Al2HoNi (Cmcm) by DFT-r2SCAN -> 5d-projected local density of states at the Fermi level per eV per holmium atom 0.60, 3d-projected local density of states at the Fermi level per eV per nickel atom 0.25, 3p-projected local density of states at the Fermi level per eV per aluminum atom 0.27
SSe3Sr4 (P4/mmm) by r²SCAN+rVV10 -> energy above the convex hull 8 meV per atom, cohesive energy 4.77 eV atom⁻¹, crystallographic density D_x 4.34 g/cc